We ran r2SCAN+rVV10 with HSE06 band edges on interstitial Hf in 1T-HfS2 (P-3m1) (in the growth that favours it most) (remark: further charges may be stable) and found that its formation energy at the VBM for charge state +4 is -4.87 eV and its formation energy at the VBM for charge state +3 is -3.63 eV.

We ran r²SCAN on the dilute limit of Si doping in Ga₃Ti₂Zr₃ (P6₃/mcm) (remark: it replaces Ga; with a chemical potential of -1.44 eV for the replaced atom) and found that its solution energy relative to the elemental solute is -2.31 eV.